DFT results

compound & space group & functional & result \\
\hline
Nb5 S4 & I4/m & r2SCAN meta-GGA & electron phonon coupling lambda 0.77; three lowest branches share of lambda 34 %; superconducting temperature 6.7 K; superconducting temperature anisotropic 7.5 K; superconducting temperature by McMillan's formula 7.2 K; superconducting temperature by Allen and Dynes formula 7.5 K \\
C2 Ta3 & R-3m & r2SCAN meta-GGA & electron phonon coupling lambda 0.38; three lowest branches share of lambda 28 %; superconducting temperature 0.28 K; superconducting temperature anisotropic 0.27 K; superconducting temperature by McMillan's formula 0.35 K; superconducting temperature by Allen and Dynes formula 0.35 K \\
MnCoAl2 & P4/mmm & DFT (PBEsol) & electron phonon coupling lambda (carriers by spin, minority) 0.24; transport electron phonon coupling (carriers by spin, minority) 0.29 \\
In2 Te1 & P-3m1 & PBEsol + spin-orbit coupling & electron phonon coupling lambda 0.61; three lowest branches share of lambda 52 %; superconducting temperature 1.1 K; superconducting temperature anisotropic 1.1 K; superconducting temperature by McMillan's formula 1.3 K; superconducting temperature by Allen and Dynes formula 1.3 K \\
Ag2 Ba1 Ge2 & I4/mmm & r2SCAN meta-GGA & electron phonon coupling lambda 0.39; three lowest branches share of lambda 31 %; superconducting temperature 0.17 K; superconducting temperature anisotropic 0.19 K; superconducting temperature by McMillan's formula 0.21 K; superconducting temperature by Allen and Dynes formula 0.21 K \\